Calculated properties

compound & space group & theory & result \\
\hline
Ca$_3$Rh$_4$Si$_4$ & I$\bar{4}$3m & r2SCAN & elastic constant (C11) 203 GPa; elastic constant (C12) 82.3 GPa; elastic constant (C44) 46.4 GPa \\
CaThP$_2$ & R$\bar{3}$m & r2SCAN with spin–orbit coupling & valence spin splitting 0.00 meV; valence spin splitting coefficient α 0.00 eV Å; conduction spin splitting 0.00 meV; conduction spin splitting coefficient α 0.00 eV Å \\